{"compound": "MgGe2ZrO5", "space_group": "P3m1", "method": "rVV10", "volume of the unit cell (Z = 1) [Å³]": 138.6}
{"compound": "orthorhombic ThHf2Bi", "space_group": "#63", "method": "DFT-r2SCAN", "volume of the unit cell (Z = 4) [Å³]": 429.6}
{"compound": "NaInSe2", "space_group": "R-3m", "method": "DFT-HSE06", "volume of the unit cell (hexagonal axes) [Å³]": 289.7, "number of formula units Z": 3}
{"compound": "rhombohedral KBO2", "space_group": "#167", "method": "r2SCAN+rVV10", "volume of the unit cell (hexagonal axes) [Å³]": 992.2, "number of formula units Z": 18}
{"compound": "Y2Mo2O7", "space_group": "Fd-3m", "method": "SevenNet-l3i5 (machine-learned potential)", "volume of the unit cell (Z = 8) [Å³]": 1132}
{"compound": "rhombohedral La2YRh2", "space_group": "#148", "method": "r2SCAN+rVV10", "volume of the unit cell (hexagonal axes) [Å³]": 1130, "number of atoms in the cell": 45}
{"compound": "NaBiS2", "space_group": "R-3m", "method": "PET-OMat-S (machine-learned potential)", "volume of the unit cell (hexagonal axes, 12 atoms) [Å³]": 292.9}
{"compound": "rhombohedral Eu2Ag6Zn3In8", "space_group": "#166", "method": "DFT-r2SCAN", "volume of the unit cell (hexagonal axes, Z = 3) [Å³]": 1204}
{"compound": "monoclinic Gd2W2O9", "space_group": "#14", "method": "DFT-r2SCAN", "volume of the unit cell (Z = 4) [Å³]": 644.8}
{"compound": "Ge3Sn", "space_group": "Cm", "method": "DFT-PBE", "volume of the unit cell [Å³]": 645.6, "number of atoms in the cell": 24, "volume per atom [Å³]": 26.90}
{"compound": "ScAlN2", "space_group": "P4/mmm", "method": "MACE-MPA-0+D3(BJ) (machine-learned potential)", "volume of the unit cell [Å³]": 39.95, "number of atoms in the cell": 4, "volume per atom [Å³]": 9.988}
{"compound": "Re2N3F3", "space_group": "C2", "method": "rev-vdW-DF2", "volume of the unit cell [Å³]": 201.1, "number of formula units Z": 2, "volume per atom [Å³]": 12.57}
{"compound": "rhombohedral Li4Y3S5", "space_group": "#166", "method": "r2SCAN+rVV10", "volume of the unit cell (hexagonal axes, 36 atoms) [Å³]": 649.8}
{"compound": "rock-salt InAs", "space_group": "Fm-3m", "method": "MACE-MPA-0 (machine-learned potential)", "volume of the unit cell [Å³]": 187.2, "number of atoms in the cell": 8, "volume per atom [Å³]": 23.40}
{"compound": "Ba2TiS4", "space_group": "Pnma", "method": "DFT-r2SCAN", "volume of the unit cell (Z = 4) [Å³]": 782.3}
{"compound": "La3O4", "space_group": "R-3m", "method": "DFT-r2SCAN", "volume of the unit cell (hexagonal axes, 42 atoms) [Å³]": 785.4, "volume per atom [Å³]": 18.70}
{"compound": "monoclinic Hf3TiRu2Pt2Sb4", "space_group": "#5", "method": "SevenNet-l3i5 (machine-learned potential)", "volume of the unit cell [Å³]": 504.5, "number of formula units Z": 2}
{"compound": "MnWPAs", "space_group": "P3m1", "method": "MACE-MPA-0 (machine-learned potential)", "remark": "not the ground state", "volume of the unit cell [Å³]": 56.85, "number of formula units Z": 1}
{"compound": "SrMn(CO3)2", "space_group": "P21", "method": "r2SCAN+U", "volume of the unit cell (Z = 8) [Å³]": 942.4}
{"compound": "tetragonal Cs2CrF5", "space_group": "#123", "method": "PET-OMat-S (machine-learned potential)", "volume of the unit cell (Z = 1) [Å³]": 182.7, "volume per atom [Å³]": 22.84}
{"compound": "cubic In4P3Sb", "space_group": "#215", "method": "MS2", "volume of the unit cell [Å³]": 222.1, "number of formula units Z": 1, "volume per atom [Å³]": 27.77}
{"compound": "monoclinic Rb2KNaPt2C4", "space_group": "#8", "method": "DFT-r2SCAN", "volume of the unit cell [Å³]": 481.9, "number of formula units Z": 2, "volume per atom [Å³]": 24.10}
{"compound": "orthorhombic RbSeO3F", "space_group": "#62", "method": "DFT-r2SCAN", "volume of the unit cell (24 atoms) [Å³]": 425.5}
{"compound": "Sc2Ir5GaB2", "space_group": "P4/mbm", "method": "DFT-r2SCAN", "volume of the unit cell [Å³]": 266.4, "number of formula units Z": 2}